With rVV10, we obtain for C22Br14 (C2/m, No. 12) a unit-cell volume (Z = 2) of 1421 Å³.